Calculated properties

* tetragonal Sc2ZrAs3 (I4/mmm, no. 139): PBEsol DOS near EF (about ±0.2 eV) 0.294 states/eV per atom
* YbPb3 (Pm-3m): HISS+SOC DOS near EF (about ±0.2 eV) 0.333 states/eV per atom
* rhombohedral Zr2Cu3In2 (R-3m, no. 166): BEEF-vdW DOS near EF (about ±0.2 eV) 0.675 states/eV per atom
* tetragonal Ti3RuPd4 (P4/mmm, no. 123): r²SCAN+D3(BJ) DOS near EF (about ±0.2 eV) 0.488 states/eV per atom
* orthorhombic TaTi3Au2 (Amm2, no. 38): HSE06 DOS near EF (about ±0.2 eV) 0.685 states/eV per atom, Hill-averaged shear modulus GH 48.53 GPa, isotropic Young's modulus in the Voigt–Reuss–Hill (VRH) scheme 132.2 GPa, isotropic Poisson ratio (VRH) 0.362, isotropic aggregate VP 4.388 km s⁻¹, polycrystalline transverse sound velocity 2.042 km s⁻¹
* cubic MoGa (Pm-3m, no. 221): WC DOS near EF (about ±0.2 eV) 0.927 states/eV per atom, mean magnitude of the group velocity on the Fermi surface 5.353 10⁵ m/s
* tetragonal Mn2CoIn (P4mm, no. 99): AM05 DOS near EF (about ±0.2 eV) 1.176 states/eV per atom, mean magnitude of the group velocity on the Fermi surface 1.674 10⁵ m/s, near-EF spin polarization 0.28 %, highest spin moment of any atom 2.138 μ_B
* monoclinic CuSb (P2_1/m, no. 11), external pressure of 4 GPa: LDA DOS near EF (about ±0.2 eV) 0.400 states/eV per atom, mean magnitude of the group velocity on the Fermi surface 9.750 10⁵ m/s
* BaSr2Li4 (Immm): r2SCAN DOS near EF (about ±0.2 eV) 0.767 states/eV per atom
* tetragonal TiPt5P (P4/mmm, no. 123), under biaxial strain of +3% in the (001) plane: r2SCAN DOS near EF (about ±0.2 eV) 0.645 states/eV per atom, half-trace of the in-plane stress tensor (compression negative) 8.338 GPa
* cubic HfFeIrGa (F-43m, no. 216), (110) surface plane, t_film = 6.5 Å: PBEsol DOS near EF (about ±0.2 eV) 0.934 states/eV per atom, near-EF spin polarization -47.77 %, highest spin moment of any atom 1.983 μ_B
* hexagonal Y3PdNiCuSi3 (P-6, no. 174): WC DOS near EF (about ±0.2 eV) 0.320 states/eV per atom
* γ-TiAl, +1.5% [110] uniaxial strain: PBEsol DOS near EF (about ±0.2 eV) 0.928 states/eV per atom, mean magnitude of the group velocity on the Fermi surface 3.604 10⁵ m/s, strain energy per atom 1.259 meV atom⁻¹, applied uniaxial stress (σ > 0 for tension) 1.873 GPa
* tetragonal CaPdCuGe2 (I-4m2, no. 119): LAK DOS near EF (about ±0.2 eV) 0.449 states/eV per atom
* tetragonal Sr2Ti2Sb2OF2 (I4/mmm, no. 139): r²SCAN+SOC DOS near EF (about ±0.2 eV) 0.405 states/eV per atom
* WC-type TaC, +3.38% shear deformation between [11-20] and [1-100]: LDA DOS near EF (about ±0.2 eV) 0.788 states/eV per atom, mean magnitude of the group velocity on the Fermi surface 3.839 10⁵ m/s, strain energy per atom 7.076 meV atom⁻¹, shear stress component 5.943 GPa
* cubic PdCu4Sn (F-43m, no. 216): HSE06 DOS near EF (about ±0.2 eV) 0.389 states/eV per atom
* D019 Ni3In, external pressure of 4 GPa: r²SCAN+rVV10 DOS near EF (about ±0.2 eV) 0.834 states/eV per atom, near-EF spin polarization -61.53 %, highest spin moment of any atom 0.319 μ_B
* CuAgGaBO4 (I-4): r2SCAN DOS near EF (about ±0.2 eV) 0.467 states/eV per atom
* cubic Zr3Sn (Pm-3m, no. 221), (111) surface plane, t_film = 15.3 Å: HSE06 DOS near EF (about ±0.2 eV) 0.798 states/eV per atom
* orthorhombic Sc2ZrNiCu2Al3 (Amm2, no. 38): r2SCAN DOS near EF (about ±0.2 eV) 0.508 states/eV per atom
* hexagonal Sc3Ga (P6_3/mmc, no. 194): LDA DOS near EF (about ±0.2 eV) 1.736 states/eV per atom
* monoclinic InZr4SnN4 (Cm, no. 8): BEEF-vdW DOS near EF (about ±0.2 eV) 0.335 states/eV per atom
* In6Te2S (C2/m): r2SCAN DOS near EF (about ±0.2 eV) 0.274 states/eV per atom